Calculated properties

Formula, Space group, Functional, Remark, Result
cubic NaLiBa₂H₆, "Fm-3m, no. 225", r2SCAN, -, cell volume 556.0 Å³; number of atoms in the cell 40
hexagonal HgO, "P3₁21, no. 152", r²SCAN+rVV10, -, cell volume V 96.24 Å³; number of formula units Z 3
rhombohedral CdZnSeTe, "R3m, no. 160", r2SCAN, -, cell volume V (hexagonal axes) 341.9 Å³; number of atoms in the cell 12
rhombohedral HfMoC₂, "R3m, no. 160", PBEsol, -, "unit-cell volume (hexagonal axes, 12 atoms) 134.4 Å³"
tetragonal Hf₂Cd, "I4/mmm, no. 139", PBE, -, unit cell volume 132.0 Å³; number of atoms in the cell 6
hexagonal FeCoSi, "P6₃/mmc, no. 194", r2SCAN, doubtful, unit cell volume 67.12 Å³; number of atoms in the cell 6
rhombohedral Y₂Mg₃Cu, "R-3m, no. 166", r2SCAN, -, "cell volume V (hexagonal axes, 18 atoms) 418.7 Å³; volume per atom 23.26 Å³"
trigonal Sn₂S₂SeTe, "P3m1, no. 156", LDA, -, conventional cell volume 146.7 Å³; number of formula units Z 1
CrWCo10, Cm, PBEsol, doubtful, unit-cell volume 256.5 Å³; number of formula units Z 2
monoclinic SnPtS₂Se₂, "Pm, no. 6", LDA, -, volume of the unit cell 123.3 Å³; number of formula units Z 1
orthorhombic RbGeCl₃, "Cmcm, no. 63", r2SCAN, -, cell volume V 552.1 Å³; number of atoms in the cell 20; volume per atom 27.61 Å³
B2 TaRu, -, PBE, -, cell volume (2 atoms) 31.93 Å³
tetragonal Lu₂MnCrO₇, "P4₁, no. 76", r²SCAN+U, -, unit cell volume 475.2 Å³; number of atoms in the cell 44
HfTaC2, Cm, r2SCAN, -, volume of the unit cell (Z = 6) 281.1 Å³
rocksalt SnSe, -, r2SCAN, -, cell volume 218.0 Å³; number of formula units Z 4; volume per atom 27.26 Å³
CaMg2As2, P-3m1, r2SCAN, -, cell volume (5 atoms) 116.5 Å³; volume per atom 23.30 Å³
monoclinic Mg₉Zn₂O₁₀(OH)F, "P2₁/m, no. 11", r²SCAN+rVV10, -, unit cell volume 446.9 Å³; number of atoms in the cell 48
trigonal Ti₉Cd₃CN₂, "P-3m1, no. 164", PBEsol, -, unit-cell volume (15 atoms) 215.0 Å³
face-centered cubic Ir, -, PBE, -, volume of the conventional unit cell (4 atoms) 58.05 Å³
tetragonal Ti₂PdAg, "P4/mmm, no. 123", r²SCAN+SOC, -, cell volume V 64.13 Å³; number of atoms in the cell 4
hexagonal NaAlSi, "P6₃/mmc, no. 194", r²SCAN+D3(BJ), -, unit cell volume 136.5 Å³; number of formula units Z 2; volume per atom 22.75 Å³
orthorhombic CaCuBi, "Pnma, no. 62", SevenNet-0 (machine-learned potential), -, volume of the conventional unit cell 292.4 Å³; number of atoms in the cell 12; volume per atom 24.36 Å³
trigonal Zn₅Se₄Te, "P3m1, no. 156", PBEsol, -, cell volume V 470.1 Å³; number of atoms in the cell 20
monoclinic Ba₄RhBi, "C2/c, no. 15", r2SCAN, -, volume of the conventional unit cell 1026 Å³; number of formula units Z 4
rhombohedral BaAu₆Ge, "R-3m, no. 166", r²SCAN+D3(BJ)-ATM, -, cell volume (hexagonal axes) 539.8 Å³; number of formula units Z 3; volume per atom 22.49 Å³
MoAl2, I4/mmm, PET-MAD-S 1.6 (machine-learned potential), -, volume of the conventional unit cell (6 atoms) 90.40 Å³; volume per atom 15.07 Å³
orthorhombic Fe₃CoNi, "Cmcm, no. 63", HSE06, doubtful: it relaxed to a cell whose proportions differ from the given one's by over 8%, unit-cell volume (Z = 4) 240.9 Å³
rhombohedral Ca₃MgNi₆B₂, "R-3m, no. 166", r2SCAN, -, "unit cell volume (hexagonal axes, 36 atoms) 511.9 Å³"
Ta2WCN2, Amm2, PBEsol, -, unit cell volume (12 atoms) 126.5 Å³; volume per atom 10.54 Å³
monoclinic PrP₅O₁₄, "P2₁/c, no. 14", r2SCAN, -, cell volume 1049 Å³; number of atoms in the cell 80; volume per atom 13.11 Å³
orthorhombic HfZr₂Bi₃, "Cmcm, no. 63", r2SCAN, -, volume of the conventional unit cell (24 atoms) 602.4 Å³
LiBaV2O6, P4/mmm, PBE+U, -, volume of the unit cell (Z = 1) 116.1 Å³; volume per atom 11.61 Å³